PBE0 predicts that triclinic Ba3La8PdF32 (P1) has a calculated smallest direct band-gap energy E_g,dir of 4.69 eV, a crystallographic density D_x of 5.69 g/cm3 and an energy above the convex hull of competing phases of 52 meV per atom.
HSE gives tetragonal Li4CaF6 (P4/mmm) a calculated smallest direct band-gap energy E_g,dir of 9.23 eV.
HSE gives AgAl4O7 (C2/m) a calculated smallest direct band-gap energy E_g,dir of 1.54 eV.
r2SCAN+rVV10 predicts that (H5O2)(BF4) (P21/c) has a calculated smallest direct band-gap energy E_g,dir of 7.76 eV.
HSE predicts that monoclinic bismuth ferrite (C2/c) has a calculated smallest direct band-gap energy E_g,dir of 3.44 eV and a calculated SOC-corrected band gap of 3.17 eV.
HSE gives monoclinic potassium tetrafluoroargentate(II) (P21/c) a calculated smallest direct band-gap energy E_g,dir of 3.48 eV.
HSE predicts that tetragonal TbPaGe2O8 (I-4m2) (remark: 4f levels left out) has a calculated smallest direct band-gap energy E_g,dir of 4.98 eV, a calculated SOC-corrected band gap of 4.55 eV and a calculated lowest direct energy gap with spin–orbit effects of 4.58 eV.
Experiment gives Cu2CdSiS4 (Pmn21) a band gap of 2.45 eV (orthorhombic). HSE gives Cu2CdSiS4 (Pmn21) a calculated smallest direct band-gap energy E_g,dir of 2.38 eV and a calculated SOC-corrected band gap of 2.37 eV.
In experiments on CsHoZnTe3 (Cmcm), the band gap is 2.12 eV (approximate value). an optimally tuned hybrid predicts that CsHoZnTe3 (Cmcm) (on the r2SCAN+rVV10 structure) (remark: 4f levels left out) has a calculated smallest direct band-gap energy E_g,dir of 2.67 eV.
HSE predicts that tetragonal Rb2TiCl5F (I4mm) has a calculated smallest direct band-gap energy E_g,dir of 3.46 eV and a calculated SOC-corrected band gap of 3.39 eV.
HSE gives trigonal CsPbGaF6 (P312) a calculated smallest direct band-gap energy E_g,dir of 6.15 eV, a calculated SOC-corrected band gap of 5.50 eV and a calculated lowest direct energy gap with spin–orbit effects of 5.78 eV.
HSE gives RbAg3Cd(CN)6 (P312) a calculated smallest direct band-gap energy E_g,dir of 3.77 eV and a calculated SOC-corrected band gap of 3.73 eV.